{"formula": "ordered Ga0.5Al0.5P0.5Sb0.5", "sg": "P3m1", "xc": "PBE+D3", "unit cell volume (4 atoms) [Å³]": 99.96}
{"formula": "TaSe2", "sg": "R-3m", "xc": "HSE06+D3(BJ)", "unit cell volume (hexagonal axes) [Å³]": 186.4, "number of formula units Z": 3}